Calculations on holes in ZnAl₂GeN₄ (#121) with r2SCAN + spin-orbit coupling yield a thermopower at 300 K for a doping level of 1e+18 cm⁻³ of 660 μV K⁻¹, a thermopower at 300 K for a doping level of 1e+19 cm⁻³ of 462 μV K⁻¹, a thermopower at 300 K for a doping level of 1e+20 cm⁻³ of 271 μV K⁻¹ and a thermopower at 300 K for a doping level of 1e+21 cm⁻³ of 127 μV K⁻¹.

With r²SCAN, we obtain for InAl₃As₄ (#215) a main component V_zz of the EFG tensor at In of 0.00 ×10²¹ V/m², a main component V_zz of the EFG tensor at Al of -0.59 ×10²¹ V/m², an EFG asymmetry (Al) of 0.00, an Al quadrupolar coupling constant C_Q (absolute value) of 2.11 MHz, a highest nuclear quadrupole resonance frequency of aluminum of 0.632 MHz and a main component V_zz of the EFG tensor at As of 2.36 ×10²¹ V/m².

With r2SCAN shifted to the HSE06 gap, we obtain for KLiTiO₃ (#63) a direct-transition absorption onset at α = 1 × 10⁴ cm⁻¹ of 5.29 eV, a calculated E_onset − E_g of 0.12 eV, a direct-transition absorption onset at α = 10 × 10⁴ cm⁻¹ of 5.39 eV, a coefficient of direct absorption for 589 nm light of 0.00 per μm and a maximum theoretical PV efficiency for a 0.5-micrometer-thick absorber (direct absorption only) of 0.0 %.

With r²SCAN, we obtain for Sc2Cu2Hf2AsS7 (P21/m) (middle pair) a calculated ε(lowest unoccupied) − ε(highest occupied) of 0.000 eV.